Computed values

Formula  Space group  System  Functional  Remark  ΔE vs. FM start [meV per Mn atom]
TaMnSe₅  P2₁/m, #11  spins alternating (010) planes  PBEsol+SOC  doubtful: it includes the strain energy of another functional's geometry  -17.44